Calculated properties

According to r²SCAN+rVV10, C18H18Cl2O [P-1] has a hole mass 17° off [1−1−1] of 14 m_0 and a hole mass 7° off [101] of 36 m_0.

At the r²SCAN with HSE06 band edges level, V_Sb in ordered AlSb0.125As0.875 [F-43m] (remark: further charges may be stable) shows a (+1/+3) defect level above the top of the valence band of 0.01 eV, a (+1/+3) defect level below the bottom of the conduction band of 1.65 eV, a (0/+1) defect level above the top of the valence band of 1.13 eV, a (0/+1) defect level below the bottom of the conduction band of 0.53 eV, a (−1/0) defect level above the top of the valence band of 1.16 eV and a (−1/0) defect level below the bottom of the conduction band of 0.50 eV.

At the r²SCAN+rVV10 level, CuSnSb2 [I-42d] shows a principal component of the electric field gradient at the copper site of 0.26 ×10²¹ V/m², a quadrupole asymmetry parameter for copper of 0.00, an abs(CQ) for Cu of 1.36 MHz, a frequency of the uppermost Cu NQR line of 0.682 MHz, a principal component of the electric field gradient at the tin site of 0.85 ×10²¹ V/m² and a quadrupole asymmetry parameter for tin of 0.00.

According to r²SCAN+U, MnCrNbO6 [P42nm] has an abs(CQ) for Cr of 2.80 MHz, a frequency of the uppermost Cr NQR line of 1.40 MHz, a principal component of the electric field gradient at the niobium site of -4.34 ×10²¹ V/m², a quadrupole asymmetry parameter for niobium of 0.36, an abs(CQ) for Nb of 33.6 MHz and a frequency of the uppermost Nb NQR line of 5.54 MHz.